Simulation summary

ZrOs2 on Si(110) by r²SCAN with HSE06 band edges (remark: this method failed its lab check) => electron barrier 0.36 eV, hole barrier 0.75 eV
6R-CaSi2 by DFT (r2SCAN) => shear modulus 44 GPa, Young's modulus 108 GPa
C2H2Cl2Cu2N3 (space group Pnna, no. 52) by r²SCAN+rVV10 => shear modulus 7.6 GPa, Young's modulus 21.1 GPa, Poisson ratio 0.40, density 3.12 g/cm³, hydrostatic bulk modulus 34.4 GPa, universal anisotropy index 4.2
Ba4Y2Cu5FeO14 (space group Cmmm, no. 65) by r²SCAN+U => states at the Fermi level 0.17 per eV per atom
C8H14O12Zn (space group P-1) by r²SCAN+rVV10 => field gradient Vzz (Zn) -2.75 ×10²¹ V/m², field gradient's asymmetry (Zn) 0.80, quadrupole coupling size (Zn) 8.11 MHz, highest NQR line (Zn) 2.22 MHz
Cd (space group Fm-3m, no. 225) by r²SCAN+rVV10 => formation energy 0.02 eV per atom [expt.: Cd (α): formation enthalpy = -0.14 kcal/mol, or -0.00607 eV/atom (298 K, relative to γ-Cd)]
Ag3Sn2Ge3P6 (space group I-43m) by r²SCAN+rVV10 => density 5.55 g/cm³, cohesive energy 3.64 eV/atom
Ag23Hg(AsO4)7(SO4) (space group C2, no. 5) by hybrid DFT (HSE06) => calculated band gap 1.33 eV